Computed values

orthorhombic Eu₂Ge₆PdPt (Amm2)
functional: r2SCAN
unit cell volume: 402.3 Å³
number of formula units Z: 2

monoclinic HfO₈V₃ (P2/m)
functional: LDA
cell volume: 121.3 Å³
number of formula units Z: 1